At the HSE06 + SOC level, hole-type charge carriers in AsCoS (No. 31) shows a S at carrier concentration 1e+18 cm⁻³ and T = 600 K of 528 uV/K, a S at carrier concentration 1e+19 cm⁻³ and T = 600 K of 332 uV/K, a S at carrier concentration 1e+20 cm⁻³ and T = 600 K of 153 uV/K and a S at carrier concentration 1e+21 cm⁻³ and T = 600 K of 37 uV/K.
At the r2SCAN shifted to the HSE06 gap level, CaPSY (No. 160) shows a calculated optical absorption onset relative to Eg of 0.73 eV, a direct absorption onset at α = 10 μm⁻¹ of 2.29 eV, an optical absorption coefficient for vertical transitions at a wavelength of 589 nm of 5.9 per μm and a theoretical maximum power conversion efficiency of a 0.5 μm thick solar cell from direct absorption of 12.7 %.